Calculated properties

C₂₀H₁₆Br₂Fe₂ (space group No. 14), 57Fe Mössbauer effect by r2SCAN+rVV10 => Fe isomer shift relative to α-Fe 0.40 mm/s, ΔE_Q(Fe) 1.96 mm/s, electric field gradient V_zz at Fe 11.8 ×10²¹ V/m², Fe quadrupolar asymmetry parameter η_Q 0.02